{"formula": "disodium triselenide", "sg": "Pnma", "case": "sulfur atom occupying a selenium lattice site, 4c site (0.25, 0.25, 0.84), most favorable growth conditions for this defect", "xc": "r²SCAN with HSE06 band edges", "remark": "further charges may be stable", "defect formation energy at mid-gap [eV]": 0.07}
{"formula": "NiCu2Rb3Br8", "sg": "P21/m", "xc": "DFT-HSE06", "calculated bandgap [eV]": 0.00}
{"formula": "Rh3MnSr2Ge4", "sg": "P-4m2", "xc": "DFT-r2SCAN", "Mn local moment [μB]": 3.61}
{"formula": "Ru3Ir", "sg": "Pm-3m", "xc": "PET-OMat-S (machine-learned potential)", "average volume per atom [Å³ per atom]": 14.0}
{"formula": "ZrMn2Pt9", "sg": "P4/mmm", "xc": "DFT-r2SCAN", "d_NN(Mn–Pt) [angstrom]": 2.75, "minimum Pt–Pt interatomic distance [angstrom]": 2.77, "d_NN(Zr–Pt) [angstrom]": 2.80}
{"formula": "ScAgPtZn", "sg": "F-43m", "xc": "PET-OMat-S (machine-learned potential)", "formation energy from the elements [eV/atom]": -0.61}
{"formula": "Cd6Se3TeS2", "sg": "P31m", "xc": "DFT-HSE06", "calculated bandgap [eV]": 1.71}
{"formula": "In2Mg2Se5", "sg": "P-3m1", "case": "(0001)-oriented surface", "xc": "r²SCAN+rVV10", "γ_surf [J/m^2]": 0.13}
{"formula": "HfZr4WN6", "sg": "P3m1", "xc": "DFT-r2SCAN", "formation energy from the elements [eV/atom]": -1.55}
{"formula": "Ni4GdB", "sg": "P6/mmm", "xc": "DFT-r2SCAN", "μ_0M_s [T]": 1.11, "spin polarization at the Fermi level [%]": 8, "experiment": "saturation moment per atom = 1.17 μB"}
{"formula": "silicon ditelluride", "sg": "P21/c", "case": "calculated at 600 K", "xc": "r²SCAN+rVV10", "50% quantile of the κ_L-weighted phonon frequency distribution for a 100 nm grain size [1/cm]": 30, "90% quantile of the κ_L-weighted phonon frequency distribution for a 100 nm grain size [1/cm]": 115}
{"formula": "B20 manganese silicide", "sg": "P213", "xc": "optB86b-vdW", "a-axis lattice constant [angstrom]": 4.502, "experiment": "a = 4.55 Å (FeSi type (B20))"}
{"formula": "AlPdY4", "sg": "F-43m", "xc": "DFT-r2SCAN", "electron-phonon coupling strength": 0.52, "partial λ of the lowest three phonon branches relative to λ_tot [%]": 8, "critical temperature for superconductivity [K]": 1.0, "T_c (anisotropic) [K]": 1.0, "superconducting transition temperature from the McMillan formula [K]": 1.2, "critical temperature T_c estimated with the Allen–Dynes equation [K]": 1.2}
{"formula": "SnO2(101) with a Tl(0001) overlayer", "xc": "r²SCAN+rVV10", "remark": "this method failed a lab check: a work of adhesion's change between two substrates", "interfacial cleavage energy [J/m^2]": 1.15, "work of adhesion (capped at twice the metal surface energy) [J/m^2]": 0.94, "contact angle θ [deg]": 0}
{"formula": "MoRb2F6", "sg": "P-3m1", "xc": "r²SCAN+U shifted to the HSE06 gap", "RI (long-wavelength limit)": 1.56, "high-frequency dielectric constant ε_∞": 2.43, "index of refraction at 589 nm": 1.58, "double refraction at long wavelengths": 0.023, "birefringence at 589 nm": 0.029, "E_onset (direct absorption, α = 1/μm) [eV]": 5.41}
{"formula": "MoEuO4F", "sg": "P21/c", "xc": "DFT-r2SCAN", "number of electrons in occupied 5d states per Eu atom": 1.0, "normalized first moment of the occupied Eu 5d projected density of states about the VBM [eV]": -3.08, "number of electrons in occupied 4f states per Eu atom": 6.1, "normalized first moment of the occupied Eu 4f projected density of states about the VBM [eV]": -0.73, "number of electrons in occupied 4d states per Mo atom": 3.4, "normalized first moment of the occupied Mo 4d projected density of states about the VBM [eV]": -3.77}
{"formula": "Cr5CsS8", "sg": "C2/m", "case": "(20-1)-oriented surface", "xc": "DFT-r2SCAN", "adsorption energy of intact H2 (r²SCAN) [eV]": -0.12}
{"formula": "ZnSr3Sb2O9", "sg": "P-3m1", "xc": "DFT-r2SCAN", "bulk modulus B [GPa]": 151}
{"formula": "AuPdTaTi", "sg": "P4mm", "xc": "DFT-r2SCAN", "ε_1 at 633 nm": 4.0, "ε_2 at 633 nm": 31}
{"formula": "Be2ZnSi3N6", "sg": "Cm", "xc": "DFT-r2SCAN", "calculated E_g^dir [eV]": 5.47}
{"formula": "Ni4Zr2HfSb4", "sg": "I-42m", "case": "electrons as charge carriers", "xc": "HSE06 with spin–orbit coupling", "maximum PF/τ at room temperature [×10¹⁰ W/(m K² s)]": 12, "maximum PF/τ at 600 K [×10¹⁰ W/(m K² s)]": 35, "maximum PF/τ at 900 K [×10¹⁰ W/(m K² s)]": 63}
{"formula": "TaHfSe", "sg": "P4/nmm", "case": "nanosheet, layer count 2", "xc": "vdW-DF3-opt2", "density of states within about 0.2 eV of the Fermi energy [states/eV per atom]": 0.618}
{"formula": "Ga2Rh4MgSc", "sg": "P4/mmm", "xc": "DFT-r2SCAN", "EFG V_zz (Sc) [×10²¹ V/m²]": -0.11, "quadrupole asymmetry parameter for scandium": 0.00, "magnitude of C_Q(Sc) [MHz]": 0.573, "highest-frequency Sc NQR line [MHz]": 0.123, "EFG V_zz (Mg) [×10²¹ V/m²]": 0.05, "quadrupole asymmetry parameter for magnesium": 0.00}
{"formula": "Ni4MnMg", "sg": "F-43m", "xc": "DFT-r2SCAN", "EFG V_zz (Mg) [×10²¹ V/m²]": 0.00, "EFG V_zz (Mn) [×10²¹ V/m²]": 0.00, "EFG V_zz (Ni) [×10²¹ V/m²]": -1.22, "quadrupole asymmetry parameter for nickel": 0.00, "magnitude of C_Q(Ni) [MHz]": 4.79, "highest-frequency Ni NQR line [MHz]": 2.40}